MgNiSi₂O₆ [C2/c]
functional: r²SCAN+U
electric field gradient (EFG) Vzz at magnesium nuclei: -2.60 ×10²¹ V/m²
ηQ(Mg): 0.11
magnitude of e²qQ/h at the Mg site: 12.5 MHz
highest nuclear quadrupole resonance frequency of magnesium: 3.75 MHz
electric field gradient (EFG) Vzz at nickel nuclei: -1.49 ×10²¹ V/m²
ηQ(Ni): 0.24

W₂Te₃Se [P6̄m2]
functional: r²SCAN+rVV10
electric field gradient (EFG) Vzz at selenium nuclei: -11.0 ×10²¹ V/m²
ηQ(Se): 0.00